Within HSE06, a neutral H interstitial in W3Mo5 (space group P4mm) (32-atom cell, W-rich) (remark: doubtful: it includes the strain energy of another functional's geometry) is found to have a formation energy of 0.58 eV.
Within r2SCAN+rVV10+SOC, neutral B_i in Mo3Nb2 (space group R-3m) (Nb-rich environment, 35 atoms per supercell) (remark: doubtful: it includes the strain energy of another functional's geometry) is found to have a formation energy of 1.12 eV.